DFT (PBEsol) predicts that orthorhombic Al2SrBa (110) in Cmcm, orthorhombic (film thickness 8.8 Å) has a vacuum work function of 2.76 eV.
r2SCAN meta-GGA gives trigonal LiCaAlF6 (lithium calcium aluminum fluoride) in P-31c, trigonal a principal EFG component Vzz at the Li site of 0.00 ×10²¹ V/m², a principal EFG component Vzz at the Ca site of -1.16 ×10²¹ V/m², a ηQ(Ca) of 0.00, a magnitude of e²qQ/h at the Ca site of 1.14 MHz, a position of the highest-frequency peak in the calcium NQR spectrum of 0.245 MHz and a principal EFG component Vzz at the Al site of 0.097 ×10²¹ V/m².